{"formula": "silicon-I", "xc": "MS2", "unit cell volume (8 atoms) [Å³]": 160.7}